formula & symmetry & theory & remark & result \\
\hline
ZnWO3F2 & C2/m & r2SCANh & without LO-TO splitting & highest Γ-point phonon frequency 1043 cm⁻¹ \\
V5Se2 & I4/mmm & rVV10 & - & volume 16 Å³/atom \\
ZnGeN2 & I-42d & r²SCAN & - & conduction-band density-of-states effective mass 0.19 mₑ; effective DOS N_c (T = 300 K) 2.1e+18 cm⁻³; energy offset of the second conduction band from the first 1.55 eV; hole effective mass 0.86 mₑ; hole DOS effective mass 0.94 mₑ; VB effective density of states at 300 K 2.3e+19 cm⁻³ \\
C19H12O2S & P-1 & r2SCAN+rVV10 shifted to the HSE06 gap & - & calculated E_onset − E_g 0.01 eV; optical absorption edge at 10 μm⁻¹ (direct transitions only) 2.07 eV; ideal solar conversion efficiency of a 0.5 micron thick PV cell without phonon-assisted absorption 22.9 % \\